First-principles data

N3Sr2V in Cmce, holes | HSE06 + SOC | highest power factor over relaxation time (300 K) 14 ×10¹⁰ W/(m K² s) | highest power factor over relaxation time (600 K) 26 ×10¹⁰ W/(m K² s) | highest power factor over relaxation time (900 K) 34 ×10¹⁰ W/(m K² s)